1. 4H-zinc sulfide [P6₃mc], F(S), 2b site (1/3, 2/3, 0.44), under the growth conditions most favorable for the defect: r2SCAN with HSE06 band edges midgap formation energy 1.00 eV
2. cristobalite-type BPO4 [I-4], interstitial Li, in the growth that favours it most: r2SCAN with HSE06 band edges (remark: further charges may be stable) midgap formation energy 0.82 eV